Computed values

formula	space group	case	theory	remark	result
anti-CdCl2-type Y₂C	-	-	r2SCAN+rVV10	-	barrier to sliding 8.90 meV/Å²; barrier to sliding, at the harder gap if there are two 8.90 meV/Å²
cubic CrMnFe₂	F4̄3m, No. 216	-	r2SCAN	-	shear modulus 77.3 GPa; Young's modulus 190 GPa; Poisson ratio 0.23; density 7.33 g/cm³; hydrostatic bulk modulus 118 GPa; universal anisotropy index 0.81
orthorhombic Sc₃Pt₄Ga₄	Immm, No. 71	-	r2SCAN	-	electrons per atom (filled shells, Sc 3d) 1.7; band centre from the Fermi level (filled shells, Sc 3d) -2.53 eV; electrons per atom (filled shells, Pt 5d) 9.0; band centre from the Fermi level (filled shells, Pt 5d) -3.87 eV; electrons per atom (filled shells, Ga 4s) 1.2; band centre from the Fermi level (filled shells, Ga 4s) -6.92 eV
Tl2CdCl4	Pbam	-	r2SCAN+rVV10	-	hole mass (along a) 1.0 m_e; hole mass (along c) 1.1 m_e; hole mass (along b) 11 m_e
orthorhombic BaPdSb₂	Cmcm, No. 63	-	PBEsol+SOC	-	resistivity at 300 K (a) 34 μΩ cm; resistivity at 300 K (b) 100 μΩ cm; resistivity at 300 K (c) 26 μΩ cm
rhombohedral Ca₃MgO₈	R3̄, No. 148	-	r2SCAN	-	hole mass (harmonic mean over directions) 1.941 m_e; energy of mixing from MgO2 and CaO2 in the Pa-3 structure 22.85 meV/atom
NbTe4	P4/mcc	-	r2SCAN+rVV10	-	bulk modulus 42 GPa
orthorhombic Ni₅Si₂P₃	Pbca, No. 61	-	r2SCAN	-	formation energy -0.45 eV/atom
rhombohedral KYS₂	R3̄m, No. 166	-	r2SCAN+rVV10	-	elastic constant (C11) 102 GPa; elastic constant (C12) 27.0 GPa; elastic constant (C13) 27.3 GPa; elastic constant (C33) 79.8 GPa; elastic constant (C44) 31.7 GPa; elastic constant (C14) 10.9 GPa
tetragonal Sc₂MoGe₂	P4/mbm, No. 127	-	r2SCAN	-	electrons per atom (filled shells, Sc 3d) 1.9; band centre from the Fermi level (filled shells, Sc 3d) -1.90 eV; electrons per atom (filled shells, Mo 4d) 5.3; band centre from the Fermi level (filled shells, Mo 4d) -1.65 eV; electrons per atom (filled shells, Ge 4s) 1.3; band centre from the Fermi level (filled shells, Ge 4s) -8.96 eV
Li3TeS3Br	R3m	-	r2SCAN shifted to the HSE06 gap	-	refractive index at long wavelengths 2.09; electronic permittivity 4.38; refractive index at 589 nm 2.20; birefringence at long wavelengths 0.172; birefringence at 589 nm 0.200; Abbe number 13
trigonal Ba₂TeI₂	P3̄m1, No. 164	-	r2SCAN+rVV10	-	mean electron effective mass 0.53 m_e
Ca3ScTe4	Cmmm	-	HSE06	-	sizes of the largest moments within atomic spheres (Sc) 0.13 μB
orthorhombic Pd₅Ga₃	Pbam, No. 55	-	r2SCAN	-	elastic constant (C11) 219 GPa; elastic constant (C12) 106 GPa; elastic constant (C13) 141 GPa; elastic constant (C22) 239 GPa; elastic constant (C23) 145 GPa; elastic constant (C33) 226 GPa
CaMn3Ga4O12	Im-3	-	r2SCAN+U	-	field gradient's asymmetry (Ga) 0.00; quadrupole coupling size (Ga) 1.19 MHz; highest NQR line (Ga) 0.597 MHz; field gradient Vzz (O) -5.57 ×10²¹ V/m²; field gradient's asymmetry (O) 0.04; quadrupole coupling size (O) 3.45 MHz
Cs3BP2	C2/c	-	r2SCAN+rVV10	-	vibrational free energy (50 K) 33 meV/atom; vibrational free energy (100 K) 25 meV/atom; vibrational free energy (200 K) -6 meV/atom; vibrational free energy (298 K) -46 meV/atom; vibrational free energy (600 K) -212 meV/atom; vibrational free energy (1000 K) -489 meV/atom
orthorhombic ZrGe₂	Fddd, No. 70	-	r2SCAN	-	bulk modulus 119 GPa
monoclinic GeVO₂	C2/m, No. 12	-	HSE06	-	calculated band gap 0.00 eV
hexagonal CaGa₂P₂	P6₃/mmc, No. 194	-	Boltzmann equation in r2SCAN+rVV10	-	share of the lattice thermal conductivity that is tunnelling between modes at 300 K by the Boltzmann equation in r2SCAN 2.05 %; ratio of the best direction's lattice thermal conductivity to the worst's at 300 K by the Boltzmann equation in r2SCAN 1.38; lattice thermal conductivity in its worst direction at 300 K by the Boltzmann equation in r2SCAN 8.33 W/(m K); mean width of the phonons, as a share of their frequency, at 300 K by the Boltzmann equation in r2SCAN 0.84 %; mean lattice thermal conductivity in r2SCAN with dispersion forces at 300 K 10.44 W/(m K)
hexagonal ScTlSe₂	P6₃/mmc, No. 194	-	PET-OMAD-S (machine-learned potential)	-	lowest optical phonon at the zone centre (negative if imaginary) 34.76 cm⁻¹; mean lattice thermal conductivity at 300 K 1.608 W/(m K); lattice thermal conductivity across the c axis at 300 K 1.794 W/(m K); lattice thermal conductivity along the c axis at 300 K 1.236 W/(m K); mean lattice thermal conductivity at 300 K with a single isotope of each element 1.612 W/(m K)
HfZrO₄	Pc, No. 7	complex of W replacing Hf and Sr replacing Hf, an ordered alloy	PBE0	the host may rearrange around Sr_Hf–W_Hf(+2)	binding energy (positive if they attract) (Sr_Hf(0) + W_Hf(+2) → Sr_Hf–W_Hf(+2)) 0.47 eV
TiNb2Ru5Al2	P4/mmm	-	HSE06	-	density of states within about 0.2 eV of the Fermi level 0.209 states/eV per atom
tetragonal Lu₄NbV₃Si₄	I4̄2m, No. 121	-	PBEsol	doubtful	largest spin moment on one atom 0.126 μB
rhombohedral Y₈NiSe₃S₄	R3̄m, No. 166	-	r2SCAN	-	states at the Fermi level 0.33 per eV per atom